Computed values

Ge3SiO8 (P-421m) by r2SCAN → unit cell volume 213.8 Å³, number of formula units Z 2
PrCuSb2 (P4/nmm) by r2SCAN+rVV10 → unit cell volume (Z = 2) 193.2 Å³
KSc2Br6 (P-31m) by PET-OMat-S (machine-learned potential) → unit cell volume (Z = 1) 317.3 Å³
Hf4Zr3N7 (R-3m) by r2SCAN → unit cell volume (hexagonal axes, 42 atoms) 493.3 Å³, volume per atom 11.75 Å³
NaTaO3 (Pnma) by r2SCAN → unit cell volume 256.2 Å³, number of atoms in the cell 20
zinc-blende SrO (F-43m) by MS-B86bl → unit cell volume 180.0 Å³, number of atoms in the cell 8
LiAgPb2Te2F2 (P-4m2) by HSE06 → unit cell volume 179.4 Å³, number of atoms in the cell 8
SbAlAs2 (P3m1) by rSCAN → unit cell volume 117.0 Å³, number of formula units Z 1, volume per atom 29.25 Å³
Nb2SbO7F (Cmmm) by HSE06 → unit cell volume (22 atoms) 261.2 Å³, volume per atom 11.87 Å³
BaCa2SnO (P4/mmm) by PBEsol → unit cell volume 126.8 Å³, number of formula units Z 1
Zn3CdO2Se2 (C2) by r2SCAN → unit cell volume 280.7 Å³, number of atoms in the cell 16
ThSbTe (P4/nmm) by r2SCAN+rVV10 → unit cell volume 178.7 Å³, number of atoms in the cell 6
CaMg5Ag2 (Immm) by PBEsol → unit cell volume 361.1 Å³, number of atoms in the cell 16, volume per atom 22.57 Å³
RbKZrCl6 (I-4) by PBEsol → unit cell volume (Z = 2) 514.1 Å³, volume per atom 28.56 Å³
Mo2C (P-31m) by HSE06 → unit cell volume (Z = 3) 109.7 Å³
NaCa4B3N6 (Im-3m) by LAK → unit cell volume (Z = 2) 379.6 Å³
Ti2W3O12 (Pbcn) by r2SCAN → unit cell volume (68 atoms) 1177 Å³
B6C (R-3m) by r2SCAN → unit cell volume (hexagonal axes) 301.1 Å³, number of formula units Z 6, volume per atom 7.170 Å³
K3Na4Fe2S6 (C2/m) by r2SCAN → unit cell volume 739.8 Å³, number of formula units Z 2
Ti3Pt2Si (P4/mmm) by HSE06 → unit cell volume (Z = 1) 88.90 Å³, volume per atom 14.82 Å³
CsTlSiSe3 (P-1) by r2SCAN+rVV10 → unit cell volume 390.0 Å³, number of formula units Z 2, volume per atom 32.50 Å³
TaMo2 (Fmmm) by AM05 → unit cell volume (12 atoms) 192.2 Å³
CaRh4P3 (P4/mmm) by r2SCAN+SOC → unit cell volume (Z = 1) 119.7 Å³
SrZnO2 (P3121) by r2SCAN → unit cell volume 182.2 Å³, number of formula units Z 3, volume per atom 15.18 Å³
Rb2PbO3 (Cmcm) by SevenNet-0 (machine-learned potential) → unit cell volume (Z = 4) 514.4 Å³, volume per atom 21.43 Å³
FePd6 (C2/m) by r2SCAN → unit cell volume 204.8 Å³, number of atoms in the cell 14
filled skutterudite CeFe4P12 (Im-3) by PBEsol → unit cell volume (Z = 2) 457.0 Å³, volume per atom 13.44 Å³
Ta3NbC4 (Fmm2) by PBEsol → unit cell volume 362.3 Å³, number of formula units Z 4
NaBiTi2O6 (P4mm) by PBEsol (remark: doubtful: it relaxed to a cell whose proportions differ from the given one's by over 8%) → unit cell volume (10 atoms) 121.8 Å³, volume per atom 12.18 Å³
CaTaO2N (Pmc21) by HSE06+D3 → unit cell volume (20 atoms) 238.4 Å³
η-MoC (P63/mmc) by r2SCAN → unit cell volume (Z = 6) 124.1 Å³
SrAgGa (P-6m2) by r2SCAN → unit cell volume (Z = 1) 77.25 Å³